First-principles data

[r2SCAN+rVV10] P63cm YInO3(10-10) on F-43m BeTe(100), fit 2: interface separation energy = 1.50 J/m2, shortest interfacial contact distance = 1.48 angstrom, interfacial dipole energy = -2.08 eV